{"formula": "CuGe2(210) slab", "sg": "Fm-3m, #225", "xc": "r²SCAN", "work function Φ [eV]": 4.44}
{"formula": "NiSi3P3(010) slab", "sg": "P21, #4", "case": "P termination above 2 P", "xc": "r²SCAN", "work function Φ [eV]": 5.38}
{"formula": "LaIr3B2", "sg": "P6/mmm", "case": "(10-10) surface, ending in half a plane of LaIr over B", "xc": "r²SCAN", "work function Φ [eV]": 3.28}
{"formula": "Ti2Al3(110) slab", "sg": "P4/m, #83", "case": "8.9 Å slab", "xc": "HSE", "work function Φ [eV]": 3.74}